PET-MAD-S 1.6 (machine-learned potential) gives Ga4AsP3 (space group P-43m) a cell volume of 166.8 Å³, a number of formula units Z of 1 and a volume per atom of 20.85 Å³.

SOGGA predicts that SrCuGe<sub>3</sub> (space group No. 107) has a cell volume (10 atoms) of 192.6 Å³ and a volume per atom of 19.26 Å³.

r2SCAN+D3(BJ) predicts that C<sub>6</sub>H<sub>4</sub>N<sub>2</sub>O<sub>4</sub> (space group No. 14) has a cell volume of 324.5 Å³ and a number of formula units Z of 2.

PET-MAD-S 1.6 (machine-learned potential) gives CdHgTe<sub>2</sub> (space group No. 156) a cell volume of 141.7 Å³ and a number of formula units Z of 1.

PET-OMat-S (machine-learned potential) predicts that In<sub>2</sub>AsPSe<sub>6</sub>Te<sub>2</sub> (space group No. 1) has a cell volume of 386.2 Å³ and a number of atoms in the cell of 12.

DFT-LDA gives ordered In<sub>0.5</sub>Al<sub>0.5</sub>As<sub>0.5</sub>Sb<sub>0.5</sub> (space group No. 156) a cell volume of 111.4 Å³, a number of atoms in the cell of 4 and a volume per atom of 27.85 Å³.

sX-LDA predicts that HfZrPtSe<sub>6</sub> (space group No. 156) has a cell volume of 205.5 Å³ and a number of atoms in the cell of 9.

r2SCAN+U+rVV10 predicts that CrO2 (space group Pnma) has a cell volume (Z = 4) of 122.9 Å³.

r2SCAN+D3(BJ) predicts that TaMoTe<sub>4</sub> (space group No. 31) has a cell volume (Z = 2) of 310.1 Å³.

TM gives Rb2Li2SnO4 (space group C2/m) a cell volume (Z = 2) of 244.5 Å³.

r2SCAN+rVV10 gives Cs<sub>3</sub>BaPb<sub>2</sub>Br<sub>9</sub> (space group No. 164) a cell volume (Z = 1) of 653.0 Å³.

MACE-MPA-0+D3(BJ) (machine-learned potential) predicts that Nb<sub>2</sub>Ir<sub>2</sub>GaBi (space group No. 122) has a cell volume (Z = 4) of 469.4 Å³ and a volume per atom of 19.56 Å³.

DFT-LDA gives Ni<sub>2</sub>InAs (space group No. 31) a cell volume (Z = 2) of 114.4 Å³.

HSEsol predicts that Sc<sub>2</sub>TaC<sub>2</sub> (space group No. 15) has a cell volume (20 atoms) of 283.6 Å³.

DFT (PBEsol) predicts that CaMgF<sub>4</sub> (space group No. 65) has a cell volume of 159.2 Å³ and a number of formula units Z of 2.

PET-OMat-S (machine-learned potential) predicts that MnCoNi<sub>2</sub> (space group No. 216) has a cell volume (Z = 4) of 182.6 Å³ and a volume per atom of 11.41 Å³.

DFT (PBE) predicts that Be<sub>2</sub>Cd<sub>2</sub>HgSe<sub>5</sub> (space group No. 156) has a cell volume of 495.0 Å³ and a number of formula units Z of 2.

DFT (r2SCAN) predicts that Y<sub>3</sub>ScMg<sub>6</sub> (space group No. 11) has a cell volume (20 atoms) of 515.4 Å³.

DFT (PBEsol) gives NbPt<sub>2</sub> (space group No. 227) a cell volume of 389.9 Å³ and a number of formula units Z of 8.

r2SCAN+rVV10 predicts that dhcp palladium has a cell volume of 58.94 Å³ and a number of atoms in the cell of 4.

r2SCAN+D3(BJ) predicts that Au<sub>2</sub>N<sub>2</sub>C<sub>2</sub>SO (space group No. 6) has a cell volume (Z = 1) of 140.6 Å³.

r2SCAN+rVV10 predicts that Co<sub>4</sub>GeC<sub>13</sub>O<sub>13</sub> (space group No. 2) has a cell volume of 930.0 Å³, a number of formula units Z of 2 and a volume per atom of 15.00 Å³.

DFT (PBEsol) gives Zr<sub>4</sub>HfTaMo<sub>2</sub>C<sub>8</sub> (space group No. 12) a cell volume (Z = 2) of 372.8 Å³.

PET-OMAD-S (machine-learned potential) predicts that ScRhIn5 (space group P4/mmm) has a cell volume (7 atoms) of 149.1 Å³ and a volume per atom of 21.30 Å³.

r2SCAN+rVV10 predicts that CsPuCl<sub>14</sub> (space group No. 5) has a cell volume of 966.1 Å³, a number of atoms in the cell of 32 and a volume per atom of 30.19 Å³.

DFT (r2SCAN) gives La2Pd8As (space group Amm2) a cell volume of 416.5 Å³ and a number of atoms in the cell of 22.

DFT (r2SCAN) predicts that WCuIrRh (space group No. 22) has a cell volume of 220.8 Å³, a number of atoms in the cell of 16 and a volume per atom of 13.80 Å³.

r2SCAN+U predicts that Cu3Fe2CrO6 (space group C2/m) has a cell volume of 270.5 Å³ and a number of atoms in the cell of 24.

SevenNet-0+D3(BJ) (machine-learned potential) gives LiLa4CuO8 (space group Cmmm) a cell volume (Z = 2) of 360.9 Å³.

r2SCAN+U predicts that Ta<sub>2</sub>Mo<sub>2</sub>O<sub>11</sub> (space group No. 166) has a cell volume (hexagonal axes, Z = 3) of 710.1 Å³ and a volume per atom of 15.78 Å³.

DFT (r2SCAN) gives NiCu4ZnAl2 (space group P4/mmm) a cell volume of 97.04 Å³ and a number of formula units Z of 1.

rVV10 gives cubic palladium diselenide a cell volume of 254.4 Å³ and a number of atoms in the cell of 12.